Calculated properties

Within r2SCAN, HfPtCu in Cmcm is found to have a density of 14.80 g/cm³, an energy above competing phases of -3 meV/atom, a cohesive energy of 6.16 eV/atom and a states at Fermi level of 0.35 per eV per atom.

Fr2NaAcBr6 in Fm-3m was studied in r²SCAN+rVV10 shifted to the HSE06 gap, where its onset of direct absorption at 10 per μm equals 6.16 eV, its direct absorption at 589 nm equals 0.00 per μm and its efficiency of an ideal solar cell 0.5 μm thick by direct absorption equals 0.0 %.

NiInF6 in P-1 (temp. 600 K) was studied in r²SCAN+U, where its lattice thermal conductivity (a) equals 2.3 W/(m K), its lattice thermal conductivity (b) equals 2.5 W/(m K) and its lattice thermal conductivity (c) equals 2.8 W/(m K).

Sr3AcMn2O8 in Amm2 (at 600 K) was studied in r²SCAN+U, where its frequency below which heat is carried in 100 nm grains (50%) equals 74 cm-1 and its frequency below which heat is carried in 100 nm grains (90%) equals 459 cm-1.